r²SCAN+rVV10 predicts that a-Si₀.₆₂B₀.₂₇Ca₀.₁₁O₁.₂₉₈N₀.₃₀₅ (remark: a learned potential made the glass) has a vibrational entropy at 300 K of 1.64 k_B per atom and a zero-point energy of 109 meV per atom. DFT (r2SCAN) predicts that amorphous Fe60P23Co17 (remark: a learned potential made the glass) has a vibrational entropy at 300 K of 3.36 k_B per atom and a zero-point energy of 40.7 meV per atom. r²SCAN+rVV10 predicts that a-(Ta₂O₅)₀.₂₈₁(ZrO₂)₀.₄₃₈(Y₂O₃)₀.₁₅₆(Sc₂O₃)₀.₁₂₅ (remark: a learned potential made the glass) has a vibrational entropy at 300 K of 2.36 k_B per atom and a zero-point energy of 68.6 meV per atom. r²SCAN+rVV10 predicts that amorphous Al80Hf20 oxynitride with 50% N (remark: a learned potential made the glass) has a vibrational entropy at 300 K of 1.72 k_B per atom and a zero-point energy of 87.3 meV per atom. r²SCAN+rVV10 gives amorphous Ta38Al31Hf31 oxide (remark: a learned potential made the glass) a vibrational entropy at 300 K of 2.24 k_B per atom and a zero-point energy of 75.7 meV per atom. r²SCAN+rVV10 gives a-(In₂O₃)₀.₃₃₃(HfO₂)₀.₃₆(SiO₂)₀.₂₂₇(GeO₂)₀.₀₈ (remark: a learned potential made the glass) a vibrational entropy at 300 K of 2.43 k_B per atom and a zero-point energy of 71.2 meV per atom. r²SCAN+rVV10 predicts that a-Ga₅Ge₁₈Te₇₇ (at.%) (remark: a learned potential made the glass) has a vibrational entropy at 300 K of 5.80 k_B per atom and a zero-point energy of 19.4 meV per atom. r²SCAN+rVV10 predicts that a-Si₀.₆₉Mg₀.₃₁O₀.₄₆₁N₀.₈₁₉ (remark: a learned potential made the glass) has a vibrational entropy at 300 K of 1.49 k_B per atom and a zero-point energy of 100 meV per atom.